Calculated properties

Within r²SCAN+SOC, CrZrVO6 (P42nm) is found to have a magnetic anisotropy constant K of -0.019 MJ/m³, a MAE of -0.012 meV per magnetic atom and a spin magnetization of 0.36 T. Within r2SCAN, Sr6ZrO8 (Fm-3m, No. 225) is found to have a highest phonon frequency ω_max of 571 cm-1, an average phonon frequency ⟨ω⟩ of 257 cm-1, a Debye temperature ΘD based on the mean phonon frequency ⟨ω⟩ of 494 K, a largest phonon DOS gap of 44 cm-1, a zero-point vibrational energy of 47.9 meV atom⁻¹ and a cV(298 K) of 0.434 kJ/(kg K). Within r2SCAN, ordered PdGa0.75Al0.25 (R3, No. 146) is found to have a mean imaginary part of the interband dielectric function from 800 to 2500 nm of 31. Antisite tin on the magnesium sublattice in MgSn2O3 (Pnma, No. 62) was studied in DD-RSH-CAM, where its (+2/0) CTL above the VBM equals 0.85 eV and its (+2/0) CTL below the CBM equals 1.04 eV. W4Nb3 (R3m, No. 160) was studied in SOGGA11, where its electronic density of states near the Fermi level (within about 0.2 eV) equals 0.504 states/eV per atom. Electrons in YMgIn (P-62m) was studied in r²SCAN+SOC (remark: The undoped crystal's own electrons and holes change the coefficient by 10 μV/K or more up to 10²¹ per cm³ at 300 K, up to 10²¹ at 600 K and up to 10²¹ at 900 K, and the second set's often at heavier doping and lower temperature too. Those values hang on the overlap, and on giving electrons and holes the same relaxation time. r2SCAN can close a real gap. HSE06 gives these bands no gap), where its 300 K Seebeck coefficient when doped to 1e+18 carriers per cubic centimeter equals -14 μV/K, its 300 K Seebeck coefficient when doped to 1e+19 carriers per cubic centimeter equals -14 μV/K, its 300 K Seebeck coefficient when doped to 1e+20 carriers per cubic centimeter equals -14 μV/K and its 300 K Seebeck coefficient when doped to 1e+21 carriers per cubic centimeter equals -18 μV/K. Fe2MoO6 (R3m, No. 160) was studied in r2SCAN, where its formation enthalpy equals -1.8 eV atom⁻¹. ZnCoON (P4/nmm, No. 129) was studied in r2SCAN, where its AFM ordering temperature (TN) equals 376 K, its T_MFA equals 1010 K, its paramagnetic Curie temperature θp equals -1430 K, its spin-wave bandwidth equals 153 meV and its maximum spin-wave velocity equals 50 km/s. Within r2SCAN, La2Ni4InSi3 (P-4m2, No. 115) is found to have a free-carrier plasma frequency of 4.09 eV, a r.m.s. Fermi speed of 4.02 ×10⁵ m/s, a product of electrical resistivity ρ and carrier mean free path λ of 12.9 ×10⁻¹⁶ Ω m², a min. plasma freq. of 3.16 eV, a maximum plasma frequency of 4.48 eV and a resistivity × MFP along the best axis of 10.3 ×10⁻¹⁶ Ω m². Within r²SCAN+rVV10, CsYO2 (P63/mmc, No. 194) is found to have a formation enthalpy of -3.0 eV atom⁻¹. Within r2SCAN, ZnAlSn (P4/nmm, No. 129) is found to have an imaginary dielectric function ε2 (interband only) at 0.5 eV of 89, an imaginary dielectric function ε2 (interband only) at 0.75 eV of 58, an imaginary dielectric function ε2 (interband only) at 1 eV of 73, an imaginary dielectric function ε2 (interband only) at 1.25 eV of 80, an imaginary dielectric function ε2 (interband only) at 1.5 eV of 54 and an imaginary dielectric function ε2 (interband only) at 2 eV of 29. MgNiCm2O6 (R-3, No. 148) was studied in r²SCAN+U, where its electric field gradient Vzz at Mg equals 0.49 ×10²¹ V/m², its electric field gradient asymmetry η at the magnesium nucleus equals 0.00, its Mg quadrupolar coupling magnitude equals 2.34 MHz, its highest ν_NQR(Mg) equals 0.701 MHz, its electric field gradient Vzz at Ni equals -0.58 ×10²¹ V/m² and its electric field gradient asymmetry η at the nickel nucleus equals 0.00. Pb4SnS4Se (R-3m) (+2% biaxial strain in the (0001) plane, other dimensions held) was studied in PET-MAD-S 1.6 (machine-learned potential), where its lowest ω_opt(Γ) (< 0 if imaginary) equals -53.09 cm-1. NaGdO2 (I41/amd, No. 141) was studied in r2SCAN, where its bulk modulus divided by modulus of rigidity equals 1.79, its P-wave velocity VP equals 5.29 km/s, its transverse sound velocity equals 2.99 km/s, its mean sound velocity vm equals 3.33 km/s, its Debye temperature (ΘD) equals 410 K and its minimum phonon thermal conductivity equals 1.1 W/m-K. hexagonal Mg2Ni (P6222) was studied in r2SCAN, where its crystallographic density Dx equals 3.55 g/cc, its formation energy with respect to competing phases equals -31 meV atom⁻¹, its energy of cohesion equals 2.81 eV atom⁻¹ and its DOS at EF equals 0.47 per eV per atom. Experiment gives it a density of 3.43 g/cm³ (hexagonal, calculated from unit cell). Within r²SCAN+U, MnHf4(PO4)6 (R-3, No. 148) (300 K) is found to have an intragrain lattice thermal conductivity along a for a grain size of 100 nm of 1.3 W/m-K, a κL along b in a single 100 nm grain of 1.3 W/m-K and a lattice contribution to the thermal conductivity along c within one grain of size 100 nm of 1.0 W/m-K. Within DD-r²SCANH, MgCd3Zn2Se6 (P3m1, No. 156) is found to have a computed direct band gap of 2.302 eV. Within r²SCAN+rVV10, UHCl2 (P63/mmc) is found to have an E_exf per unit area of 13.2 meV Å⁻², an E_exfoliation of 44 meV atom⁻¹ and a single-layer ionization energy (IE) of 4.46 eV. Ca2PbTeO6 (R3, No. 146) was studied in HSE06, where its computed VBM–CBM gap equals 3.9 eV. La2Rh2Cd (P4/mbm, No. 127) was studied in r2SCAN, where its ρλ product along the least favorable axis equals 28.2 ×10⁻¹⁶ Ω m². Within r²SCAN+U, Na6CoCl8 (R-3m, No. 166) is found to have a valence-band hole effective mass within the ab plane of 4.5 mₑ and a c-axis hole mass mh,c of 4.5 mₑ. Within r²SCAN+rVV10, SbSeBr (Pnma, No. 62) is found to have a formation energy relative to the convex hull of 10 meV atom⁻¹, an energy of cohesion of 2.81 eV atom⁻¹, a crystallographic density Dx of 5.30 g/cc and a formation energy per atom including spin-orbit coupling of -0.473 eV atom⁻¹. In experiments on it, the density is 5.57 g/cm³ (298 K, X-ray). Within r2SCAN, ZnBeSi2N4 (I-4, No. 82) is found to have an electron DOS mass mde of 0.46 mₑ, an effective conduction band density of states (300 K) of 7.9e+18 per cm³, a gap to the next-higher conduction band of 0.96 eV, an effective mass of holes of 2.2 mₑ, a valence-band density-of-states effective mass of 5.3 mₑ and an effective density of states at the valence band edge at 300 K of 3e+20 per cm³. Within r²SCAN+rVV10, Rb3USb3Se8 (R-3m, No. 166) is found to have a formation energy relative to the convex hull of 27 meV atom⁻¹, an energy of cohesion of 3.50 eV atom⁻¹, a crystallographic density Dx of 5.11 g/cc and a formation energy per atom including spin-orbit coupling of -0.926 eV atom⁻¹.